According to MACE-MPA-0 (machine-learned potential), trigonal AGSe (No. 156) has a cell volume V of 90.92 Å³ and a number of atoms in the cell of 4.
At the PBE+D3(BJ) level, monoclinic Tl3Ga3Se5Te (No. 8) shows a cell volume V of 682.8 Å³, a number of formula units Z of 2 and a volume per atom of 28.45 Å³.
At the Tersoff (force field) level, SiGe (Pmma) shows a cell volume V of 85.10 Å³, a number of formula units Z of 2 and a volume per atom of 21.27 Å³.
According to GGA-PBEsol, tetragonal Al2Te4Se (No. 87) has a cell volume V of 407.4 Å³ and a number of formula units Z of 2.
According to r2SCAN+rVV10, orthorhombic Cs2GeCl4 (No. 62) has a cell volume V (Z = 4) of 927.4 Å³ and a volume per atom of 33.12 Å³.
At the r²SCAN level, Ti3Si (Cmcm) shows a cell volume V of 259.2 Å³ and a number of formula units Z of 4.
At the r2SCAN+rVV10 level, orthorhombic Ca2SnTe3 (No. 71) shows a cell volume V of 387.2 Å³ and a number of formula units Z of 2.
According to BLYP, tetragonal CaYNO (No. 123) has a cell volume V (4 atoms) of 60.02 Å³.
At the GGA-PBEsol level, monoclinic PbSnSeTe (No. 10) shows a cell volume V (8 atoms) of 239.8 Å³.
According to r²SCAN, monoclinic Y2Fe2Si2C (No. 12) has a cell volume V (14 atoms) of 219.7 Å³.
According to r²SCAN, rhombohedral Sr3BiRhO6 (No. 167) has a cell volume V (hexagonal axes) of 964.9 Å³, a number of formula units Z of 6 and a volume per atom of 14.62 Å³.
At the r²SCAN level, orthorhombic WMo3 (No. 65) shows a cell volume V of 125.8 Å³, a number of atoms in the cell of 8 and a volume per atom of 15.72 Å³.
According to BEEF-vdW, KSbTe2 (C2/c) has a cell volume V of 690.1 Å³, a number of atoms in the cell of 16 and a volume per atom of 43.13 Å³.
At the GGA-PBEsol level, tetragonal BaPb2SrO4 (No. 123) shows a cell volume V of 144.3 Å³, a number of formula units Z of 1 and a volume per atom of 18.04 Å³.
At the HSE level, cubic Ba2TiSnO6 (No. 225) shows a cell volume V of 530.8 Å³, a number of atoms in the cell of 40 and a volume per atom of 13.27 Å³.
At the r²SCAN level, BeThN (Cmcm) shows a cell volume V (Z = 4) of 181.6 Å³ and a volume per atom of 15.13 Å³.
At the r²SCAN level, monoclinic KEuSiS4 (No. 11) shows a cell volume V (Z = 2) of 354.1 Å³.
At the HSE level, triclinic La3Mo4O16F (No. 2) shows a cell volume V (Z = 2) of 748.3 Å³ and a volume per atom of 15.59 Å³.
At the LDA level, cubic BaCaMgMoO6 (No. 216) shows a cell volume V of 485.5 Å³ and a number of formula units Z of 4.
At the GGA-PBEsol level, trigonal Hf6GaAs2 (No. 143) shows a cell volume V of 338.7 Å³ and a number of atoms in the cell of 18.
According to SevenNet-0 (machine-learned potential), tetragonal HfZr3Se8 (No. 115) has a cell volume V of 285.2 Å³, a number of atoms in the cell of 12 and a volume per atom of 23.77 Å³.
According to GGA-PBEsol, Ta3NbRh4In2 (Amm2) has a cell volume V of 332.0 Å³ and a number of atoms in the cell of 20.
At the r²SCAN level, LiTc2B2 (P4/mbm) shows a cell volume V (10 atoms) of 97.10 Å³.
According to PET-OMat-S (machine-learned potential), tetragonal Y4Ir2AgAuC2 (No. 139) has a cell volume V of 389.6 Å³ and a number of formula units Z of 2.
According to GGA-PBEsol, GaAl2P2N (Cm) has a cell volume V of 197.9 Å³, a number of atoms in the cell of 12 and a volume per atom of 16.49 Å³.
According to SevenNet-0 (machine-learned potential), monoclinic Ge2Bi2S2Te3 (No. 8) has a cell volume V (18 atoms) of 553.2 Å³ and a volume per atom of 30.74 Å³.
At the SevenNet-l3i5+D3(BJ) (machine-learned potential) level, KH2PO3S (Cm) shows a cell volume V (Z = 2) of 227.0 Å³ and a volume per atom of 14.19 Å³.
At the r²SCAN level, RbLiZnO2 (I-4m2) shows a cell volume V (Z = 2) of 139.9 Å³.
At the r2SCAN+U level, triclinic Cs2TlV3F12 (No. 2) shows a cell volume V (Z = 1) of 309.1 Å³ and a volume per atom of 17.17 Å³.
At the GGA-PBE level, Cs2NiO2 (I4/mmm) shows a cell volume V (Z = 2) of 275.0 Å³.
At the GGA-PBE level, tetragonal TaNbAg2 (No. 123) shows a cell volume V (4 atoms) of 70.64 Å³.
According to r²SCAN, γ-molybdenum monocarbide (No. 187) has a cell volume V of 20.68 Å³, a number of atoms in the cell of 2 and a volume per atom of 10.34 Å³.